Calculated properties

Crystal & Space group & System & Method & Mean relative phonon linewidth at 300 K (r2SCAN+U) [%] \\
\hline
Li2PbNiO4 & P4122 & temperature: 300 & Boltzmann equation in r2SCAN+U & 27.6 \\